Calculated properties

compound  space group  method  result
Na2CeScSe4  No. 10  r2SCAN+rVV10  avg. Bader vol. (Na) 9.6 Å³; avg. Bader vol. (Ce) 20.5 Å³; avg. Bader vol. (Sc) 11.2 Å³; avg. Bader vol. (Se) 37.4 Å³
C22H42Si2  No. 2  r2SCAN+rVV10  avg. Bader vol. (Si) 4.6 Å³; avg. Bader vol. (C) 11.2 Å³; avg. Bader vol. (H) 7.0 Å³
C9H7NS  No. 19  r2SCAN+rVV10  avg. Bader vol. (C) 11.0 Å³; avg. Bader vol. (H) 6.3 Å³; avg. Bader vol. (N) 15.7 Å³; avg. Bader vol. (S) 24.7 Å³
LiMgVF6  No. 102  r2SCAN+U  avg. Bader vol. (Li) 3.0 Å³; avg. Bader vol. (Mg) 4.5 Å³; avg. Bader vol. (V) 7.8 Å³; avg. Bader vol. (F) 13.6 Å³
Fe2RhPd  No. 123  DFT-r2SCAN  avg. Bader vol. (Fe) 10.7 Å³; avg. Bader vol. (Rh) 16.7 Å³; avg. Bader vol. (Pd) 16.4 Å³
Li2CeSc2Se6  No. 12  DFT-r2SCAN  avg. Bader vol. (Li) 4.0 Å³; avg. Bader vol. (Ce) 19.0 Å³; avg. Bader vol. (Sc) 10.8 Å³; avg. Bader vol. (Se) 35.4 Å³
Rh3AgZn4  P4/mmm  DFT-r2SCAN  avg. Bader vol. (Rh) 16.7 Å³; avg. Bader vol. (Ag) 15.8 Å³; avg. Bader vol. (Zn) 10.9 Å³
Sc4InAlN2  No. 187  DFT-r2SCAN  avg. Bader vol. (Sc) 10.9 Å³; avg. Bader vol. (In) 30.9 Å³; avg. Bader vol. (Al) 28.9 Å³; avg. Bader vol. (N) 14.8 Å³
C5H11KO8S  P21  r2SCAN+rVV10  avg. Bader vol. (K) 19.1 Å³; avg. Bader vol. (H) 4.0 Å³; avg. Bader vol. (C) 6.2 Å³; avg. Bader vol. (O) 15.3 Å³; avg. Bader vol. (S) 5.1 Å³
BaAl(BO3)F2  P-62c  DFT-r2SCAN  avg. Bader vol. (Ba) 22.7 Å³; avg. Bader vol. (Al) 3.3 Å³; avg. Bader vol. (B) 1.4 Å³; avg. Bader vol. (O) 14.2 Å³; avg. Bader vol. (F) 13.4 Å³
Nb3Se4  P63/m  DFT-r2SCAN  avg. Bader vol. (Nb) 14.4 Å³; avg. Bader vol. (Se) 25.9 Å³
C10H12N4O  P2/c  r2SCAN+rVV10  avg. Bader vol. (C) 10.7 Å³; avg. Bader vol. (H) 5.2 Å³; avg. Bader vol. (O) 19.1 Å³; avg. Bader vol. (N) 13.6 Å³
Mn3VBr8  No. 166  r2SCAN+U+rVV10  avg. Bader vol. (Mn) 12.1 Å³; avg. Bader vol. (V) 12.2 Å³; avg. Bader vol. (Br) 33.8 Å³
MgZrN2  No. 62  DFT-r2SCAN  avg. Bader vol. (Mg) 5.1 Å³; avg. Bader vol. (Zr) 11.8 Å³; avg. Bader vol. (N) 18.1 Å³
Fe3Pd4  No. 12  DFT-r2SCAN  avg. Bader vol. (Fe) 11.2 Å³; avg. Bader vol. (Pd) 16.0 Å³
In3Sn2Bi  No. 11  DFT-r2SCAN  avg. Bader vol. (In) 26.0 Å³; avg. Bader vol. (Sn) 29.0 Å³; avg. Bader vol. (Bi) 32.8 Å³
NaCuSnS3  No. 11  DFT-r2SCAN  avg. Bader vol. (Na) 9.8 Å³; avg. Bader vol. (Cu) 13.3 Å³; avg. Bader vol. (Sn) 15.1 Å³; avg. Bader vol. (S) 30.2 Å³
Sr3SiCl2  No. 71  r2SCAN+rVV10  avg. Bader vol. (Sr) 21.2 Å³; avg. Bader vol. (Si) 50.5 Å³; avg. Bader vol. (Cl) 34.7 Å³
Mo2AlGe3  No. 1  DFT-r2SCAN  avg. Bader vol. (Mo) 17.0 Å³; avg. Bader vol. (Al) 7.5 Å³; avg. Bader vol. (Ge) 16.1 Å³
La2Rh3Sb2  No. 199  DFT-r2SCAN  avg. Bader vol. (La) 22.1 Å³; avg. Bader vol. (Rh) 20.9 Å³; avg. Bader vol. (Sb) 29.6 Å³
Cs2CaCdP2  P-4m2  r2SCAN+rVV10  avg. Bader vol. (Cs) 38.0 Å³; avg. Bader vol. (Ca) 14.0 Å³; avg. Bader vol. (Cd) 23.0 Å³; avg. Bader vol. (P) 36.5 Å³
hexagonal MnScO3  -  r2SCAN+U  avg. Bader vol. (Mn) 8.7 Å³; avg. Bader vol. (Sc) 8.4 Å³; avg. Bader vol. (O) 12.6 Å³
LaNiScS3  P21/m  DFT-r2SCAN  avg. Bader vol. (La) 20.9 Å³; avg. Bader vol. (Ni) 11.9 Å³; avg. Bader vol. (Sc) 10.3 Å³; avg. Bader vol. (S) 25.2 Å³
FeNiB2  No. 38  DFT-r2SCAN  avg. Bader vol. (Fe) 8.7 Å³; avg. Bader vol. (Ni) 9.0 Å³; avg. Bader vol. (B) 7.1 Å³